| formula | symmetry | method | result |
|---|---|---|---|
| Fe2MgO4 | C2/m | r2SCAN+U | electron effective mass 12.00 electron masses |
| CaHgSi2Zn | I-4m2 | r2SCAN | density of states within about 0.2 eV of the Fermi level 0.159 states/eV per atom |